DFT results

Q: What does WC give for Ca3Mg2Ge4 in C2/m?
A: The density of electronic states g(E) within roughly 0.2 eV on either side of the Fermi level is 0.277 states/eV per atom.

Task: estimate the TASK result for Rh₄InAl₃ in No. 123 ((001)-plane biaxial strain: -2%).
Answer: density of electronic states g(E) within roughly 0.2 eV on either side of the Fermi level 0.247 states/eV per atom

Task: estimate the r²SCAN+D3(BJ) result for CuZnS₂ in No. 156.
Answer: density of electronic states g(E) within roughly 0.2 eV on either side of the Fermi level 0.471 states/eV per atom and average electron speed at the Fermi level 3.965 10⁵ m/s

Task: estimate the mBEEF result for Cr3Ir in Pm-3n (-1.5% biaxial strain in the (001) plane).
Answer: density of electronic states g(E) within roughly 0.2 eV on either side of the Fermi level 1.344 states/eV per atom, total energy per atom referenced to zero strain 9.406 meV atom⁻¹ and average in-plane normal stress (+ tensile, − compressive) -8.769 GPa